DFT results

Compound; Symmetry; Functional; Result
H₆IrLu; R3̄m; PBE; "volume of the unit cell (hexagonal axes) 199.2 Å³; number of atoms in the cell 24"
MnO₃Ti-I; -; rigid-ion Morse (force field); volume of the unit cell (hexagonal axes, Z = 6) 336.5 Å³
AsO₈Sc₂V; I4̄m2; PET-MAD-S 1.6 (machine-learned potential); "volume of the unit cell 279.9 Å³; number of formula units Z 2"
Al₂Cu; I4/mmm; LDA; "volume of the unit cell (6 atoms) 82.98 Å³; volume per atom 13.83 Å³"
C₂HfMo; P6₃/mmc; PET-MAD-S 1.6 (machine-learned potential); volume of the unit cell (Z = 2) 88.72 Å³
Br₄I₂K₂Se; I4/m; r²SCAN+rVV10; volume of the unit cell (Z = 2) 600.3 Å³
AlInS₃; P6₃/mmc; PBE; "volume of the unit cell 211.3 Å³; number of formula units Z 2; volume per atom 21.13 Å³"
Nb₄PdTa₅; P4/mmm; r2SCAN; volume of the unit cell (10 atoms) 177.0 Å³
Au₄Si₄Y₃; Immm; r2SCAN; volume of the unit cell (Z = 2) 432.5 Å³
CdHgSSe; Pmm2; r²SCAN+rVV10; "volume of the unit cell 108.5 Å³; number of formula units Z 1; volume per atom 27.12 Å³"
delafossite AgInO₂; R3̄m; r²SCAN+D3; "volume of the unit cell (hexagonal axes, Z = 3) 175.1 Å³; volume per atom 14.59 Å³"
KNaCu6S4; C2/m; r²SCAN+rVV10; "volume of the unit cell 799.7 Å³; number of formula units Z 4; volume per atom 16.66 Å³"